With r²SCAN, we obtain for Ag<sub>4</sub>AuZn<sub>5</sub> (space group P4/mmm, #123) a total DOS at the Fermi energy calculated with SOC of 0.22 per eV per atom. Calculations on LiPaIr (space group P4/nmm) with r²SCAN yield a total DOS at the Fermi energy calculated with SOC of 0.51 per eV per atom. With r²SCAN, we obtain for ScHfAu2Ga2 (space group P-6m2) a total DOS at the Fermi energy calculated with SOC of 0.47 per eV per atom. Calculations on PdCu<sub>5</sub>Au<sub>6</sub> (space group Cmmm, #65) with r²SCAN yield a total DOS at the Fermi energy calculated with SOC of 0.30 per eV per atom. Calculations on TlPdTeO<sub>6</sub> (space group P-31c, #163) with r²SCAN yield a total DOS at the Fermi energy calculated with SOC of 0.39 per eV per atom. Calculations on Ca5Au2 (space group C2/c) with r²SCAN yield a total DOS at the Fermi energy calculated with SOC of 0.80 per eV per atom. Calculations on MgIr<sub>3</sub>In<sub>2</sub> (space group P4/mmm, #123) with r²SCAN yield a total DOS at the Fermi energy calculated with SOC of 0.21 per eV per atom. With r²SCAN, we obtain for BaAuAl<sub>2</sub> (space group R-3m, #166) a total DOS at the Fermi energy calculated with SOC of 0.42 per eV per atom.